Simulation summary

Pd₃B(001) [Pnma]/TaB(111) [Cmcm] interface; r²SCAN+rVV10; work of separation: 4.18 J/m²; shortest distance across: 1.86 Å; contact potential: 0.621 eV
MgS(100) [Fm3̄m]/HfO₂(111) [Fm3̄m] interface; r²SCAN+rVV10; work of separation: 0.58 J/m²; shortest distance across: 2.02 Å; interface dipole: -0.06 eV
Gd₂BiO₂(001) [I4/mmm]/SrCaGe(001) [Pnma] interface; r²SCAN+rVV10 (remark: this method failed a lab check: work of separation); work of separation: 1.51 J/m²
ThRh₃(110) [Pm3̄m]/Ba₂BiSbO₆(112̄0) [R3̄] interface; r²SCAN+rVV10 (remark: this method failed a lab check: work of separation); work of separation: 2.06 J/m²